Calculated properties

## tetragonal AgZn2AlTe4 (#82)
HSE06 results
net moment per formula unit: 0.00 μB